Computed values

* BaCa5As4 [C2/m]: r²SCAN+rVV10 field gradient Vzz (Ba) 14.7 ×10²¹ V/m², field gradient's asymmetry (Ba) 0.34, quadrupole coupling size (Ba) 83.6 MHz, highest NQR line (Ba) 42.6 MHz
* AgSeS2O8 [C2/m]: r²SCAN+rVV10 field gradient Vzz (Ag) 4.42 ×10²¹ V/m², field gradient's asymmetry (Ag) 0.24, field gradient Vzz (Se) -58.7 ×10²¹ V/m², field gradient's asymmetry (Se) 0.18, field gradient Vzz (S) -5.52 ×10²¹ V/m², field gradient's asymmetry (S) 0.49